Simulation summary

At the r²SCAN level, ZrTi3Fe2As3 [Amm2] shows a unit cell volume (Z = 2) of 275.4 Å³. At the GGA-PBEsol level, Cs2GeI6Sn [R3m, No. 160] shows a cell volume V (hexagonal axes) of 2577 Å³ and a number of formula units Z of 6. At the r²SCAN level, HgZr4 [C2/m, No. 12] shows a conventional cell volume of 226.6 Å³, a number of formula units Z of 2 and a volume per atom of 22.66 Å³. According to r²SCAN, Ag3IrNiPt2 [Cm, No. 8] has a volume of the conventional unit cell of 215.7 Å³ and a number of atoms in the cell of 14.